DFT results

DFT-PBE gives Sn2ZrHfO6 (P4/mmm) a unit cell volume of 144.2 Å³ and a number of atoms in the cell of 10.